Simulation summary

Compound & Space group & System & Method & Remark & Result \\
\hline
Hf$_{13}$Mo$_{3}$N$_{16}$ & R3m & - & r2SCAN & - & volume per atom 11 Å³ per atom \\
PAt3O4 & Pbcn & - & r2SCAN+rVV10 & - & volume per atom 23 Å³ per atom \\
hexagonal GeSb$_{4}$Te$_{7}$ & - & - & r2SCAN+rVV10 & - & d$_{NN}$(Ge–Te) 2.98 angstrom; d$_{NN}$(Sb–Te) 2.99 angstrom \\
CoPdAu & P4/nmm & - & r2SCAN & - & Co 3d PDOS at E$_{F}$ (states/eV/Co atom) 1.07; Pd 4d PDOS at E$_{F}$ (states/eV/Pd atom) 0.54; Au 5d PDOS at E$_{F}$ (states/eV/Au atom) 0.11 \\
CrPd2Zn6 & C2/m & - & PBEsol & - & volume per atom 14 Å³ per atom \\
Sc$_{4}$Se$_{3}$S$_{2}$ & C2/m & - & r2SCAN & - & ħω_p 3.15 eV; root-mean-square Fermi velocity 4.45 ×10⁵ m/s; resistivity–mean free path product (ρλ) 23.2 ×10⁻¹⁶ Ω m²; minimum plasma frequency 2.83 eV; ħω_p (max) 3.36 eV; ρλ product along the best axis 21.3 ×10⁻¹⁶ Ω m² \\
Sr$_{2}$PbSnO$_{6}$ & P2$_{1}$/c & - & r2SCAN & - & volume per atom 14 Å³ per atom \\
SrMnC & P4/nmm & - & r2SCAN+rVV10 & - & largest on-site spin moment (sphere-integrated) 1.94 μB \\
beta-La & - & treated as non-magnetic & r2SCAN & - & formation enthalpy 0.0 eV/atom \\
Pr$_{2}$Mn$_{3}$Sb$_{4}$S$_{12}$ & P$\bar{1}$ & - & r2SCAN & - & magnetic ordering temperature in the mean-field approximation with 4f moments omitted 208 K; Weiss temperature neglecting the 4f magnetic moments -209 K; total magnon bandwidth W$_{mag}$ 22 meV; speed of the fastest magnons 7.8 km/s; minimum spin-wave velocity 0.95 km/s \\
γ-Ca2SiO4 & Pnma & interstitial H & DD-RSH-CAM & - & (+/−) charge transition level above the VBM 5.44 eV; (+/−) charge transition level below the CBM 2.73 eV \\
Ba$_{4}$Ta$_{2}$O$_{9}$ & P6$_{3}$/m & F$_\text{O}$ defect, Wyckoff position 6h (0.47, 0.05, 0.25), at the chemical potential limit most favourable to the defect & r2SCAN with HSE06 band edges & - & E$_{f}$(q = +1, E$_{F}$ = E$_{VBM}$) -3.15 eV; E$_{f}$(q = 0, E$_{F}$ = E$_{VBM}$) 1.28 eV; E$_{f}$(q = -1, E$_{F}$ = E$_{VBM}$) 6.62 eV \\
TiRh2 & Cmmm & - & r2SCAN & - & D(E$_{F}$) 0.67 per eV per atom \\
Ti3InO & Cmcm & - & r2SCAN+rVV10 & - & net magnetic moment μ 0.0 μB per atom \\
ordered Pb$_{2}$CdTe$_{0.5}$S$_{0.5}$Se$_{2}$ & C2 & under biaxial strain of +1.6% in the (100) plane & HSE06 & - & volume per atom 28 Å³ per atom \\
Ba2MgPuO6 & Fm-3m & - & r2SCAN+U & - & number of electrons in occupied 5p states per Ba atom 5.9; occupied Ba 5p band center relative to the valence band maximum -11.30 eV; number of electrons in occupied 6d states per Pu atom 1.8; occupied Pu 6d band center relative to the valence band maximum -3.59 eV; number of electrons in occupied 5f states per Pu atom 4.7; occupied Pu 5f band center relative to the valence band maximum -2.20 eV \\
Si$_{5}$Se$_{6}$ & C2/m & - & PBEsol & - & volume per atom 20 Å³ per atom \\
NiMn$_{2}$SnO$_{6}$ & P1 & - & r2SCAN+U & - & electron effective mass m* 1.30 m0 \\
MnPt$_{2}$Ag & P4/mmm & - & r2SCAN & - & Mn 3d PDOS at E$_{F}$ (states/eV/Mn atom) 0.23; Pt 5d PDOS at E$_{F}$ (states/eV/Pt atom) 0.35; Ag 4d PDOS at E$_{F}$ (states/eV/Ag atom) 0.082 \\
(110)-oriented Mo$_{3}$P surface & C2/m & - & r2SCAN & - & workfunction 4.3 eV \\
NaY2IrO6 & P21/c & - & r2SCAN & - & E_above_hull 38 meV atom⁻¹; cohesive energy (E$_{coh}$) 5.86 eV/atom; ρ$_{calc}$ 6.67 g/cm³; ΔH$_{f}$ (incl. SOC) -2.532 eV/atom \\
Al$_{2}$S$_{3}$ & R$\bar{3}$c & at 300 kelvin & r2SCAN & - & phonon frequency at 50% of cumulative κ$_{lat}$ (grain size 100 nm) 140 1/cm; phonon frequency at 90% of cumulative κ$_{lat}$ (grain size 100 nm) 289 1/cm \\
Ti$_{2}$(PO$_{4}$)$_{2}$(SO$_{4}$) & Cc & - & r2SCAN & - & formation enthalpy -2.5 eV/atom \\
Hf3ZrS8 & C2/m & - & LDA & doubtful: it includes the strain energy of another functional's geometry & energy relative to the ordered R$\bar{3}$m structure -0.102 meV atom⁻¹ \\
ZnFeRhO$_{4}$ & Imma & - & r2SCAN+U & - & B$_{0}$ 193 GPa \\
LaNiCu2Al4 & R-3m & - & r2SCAN & - & number of electrons in occupied 5d states per La atom 2.3; mean energy of the filled lanthanum 5d states measured from the Fermi level -1.63 eV; number of electrons in occupied 4f states per La atom 0.1; mean energy of the filled lanthanum 4f states measured from the Fermi level -1.23 eV; number of electrons in occupied 3d states per Ni atom 9.0; mean energy of the filled nickel 3d states measured from the Fermi level -2.31 eV \\
(10$\bar{2}$)-oriented CuTi$_{2}$O$_{2}$(PO$_{4}$)$_{2}$ surface & P2$_{1}$/c & terminated by O over Ti, from the bulk band edges & HSE06 & - & surface ionization potential (IP) 8.6 eV \\
ScTaO$_{4}$ & P2$_{1}$/c & - & r2SCAN & - & bandgap pressure coefficient α$_{P}$ 6.7 meV/GPa; computed volume deformation potential of the band gap a$_{V}$ -1.41 eV; computed change in the smallest direct energy gap per unit volumetric strain -1.41 eV; B 211 GPa \\
CdAl4As4Te & I-4 & - & r2SCAN+rVV10 & - & volume per atom 25 Å³ per atom \\
zincblende Si$_{0.5}$Ge$_{0.5}$ & F$\bar{4}$3m & Sb$_\text{Si}$-F$_\text{i}$ pair, chemically ordered alloy & HSE06 & - & total magnetization for charge state q = 0 0 μB \\
BaMg$_{2}$F$_{6}$ & P4/mmm & - & r2SCAN & - & electron effective mass m* 0.60 m0 \\
Ta5W & P4/mmm & - & rev-vdW-DF2 & - & density of electronic states g(E) within roughly 0.2 eV on either side of the Fermi level 1.159 states/eV per atom \\